{"compound": "SnInSb", "space_group": "Cm", "method": "HSE06 hybrid DFT", "calculated band gap with spin-orbit coupling [eV]": 0.00}
{"compound": "Ir3Ba4O10", "space_group": "P2_1/c", "method": "r2SCAN meta-GGA", "calculated band gap with spin-orbit coupling [eV]": 0.00}
{"compound": "Bi6PtIr", "space_group": "C2/m", "method": "r²SCAN+rVV10", "calculated band gap with spin-orbit coupling [eV]": 0.00}
{"compound": "Mn4Hf3P4", "space_group": "Immm", "method": "r2SCAN meta-GGA", "calculated band gap with spin-orbit coupling [eV]": 0.00}
{"compound": "GaPdSb", "space_group": "F-43m", "method": "HSE06 hybrid DFT", "calculated band gap with spin-orbit coupling [eV]": 0.00}
{"compound": "Ru5Hf4Y", "space_group": "P4/mmm", "method": "r2SCAN meta-GGA", "calculated band gap with spin-orbit coupling [eV]": 0.00}
{"compound": "IrRu7O16", "space_group": "Immm", "method": "r2SCAN meta-GGA", "calculated band gap with spin-orbit coupling [eV]": 0.00}
{"compound": "NbBiSe2", "space_group": "R-3m", "method": "r2SCAN meta-GGA", "calculated band gap with spin-orbit coupling [eV]": 0.00}
{"compound": "Ge0.75Zn0.25Se", "space_group": "Pnma", "system": "random alloy", "method": "HSE06 hybrid DFT", "calculated band gap with spin-orbit coupling [eV]": 1.90, "calculated least direct gap [eV]": 2.09}
{"compound": "IrCo2Fe", "space_group": "Fm-3m", "method": "r2SCAN meta-GGA", "calculated band gap with spin-orbit coupling [eV]": 0.00}
{"compound": "Sn3AlCo2Y2", "space_group": "Cm", "method": "r2SCAN meta-GGA", "calculated band gap with spin-orbit coupling [eV]": 0.00}
{"compound": "IrSrP", "space_group": "P2_13", "method": "r2SCAN meta-GGA", "calculated band gap with spin-orbit coupling [eV]": 0.00}
{"compound": "Cd0.25Mg0.75SiAs2", "space_group": "I-42d", "system": "substitutionally disordered alloy", "method": "HSE06 hybrid DFT", "calculated band gap with spin-orbit coupling [eV]": 1.75}
{"compound": "Mn12U2P7", "space_group": "P-6", "method": "r2SCAN meta-GGA", "calculated band gap with spin-orbit coupling [eV]": 0.00}
{"compound": "Ir2SrBaN2", "space_group": "P-4m2", "method": "HSE06 hybrid DFT", "calculated band gap with spin-orbit coupling [eV]": 0.00}
{"compound": "Pa2PBr2", "space_group": "C2/m", "method": "r²SCAN+rVV10", "calculated band gap with spin-orbit coupling [eV]": 0.00}